Simulation summary

crystal  symmetry  theory  density of states within about 0.4 eV of the Fermi energy [states/eV per atom]
In2Al5As6Bi  R3m  TPSS  0.113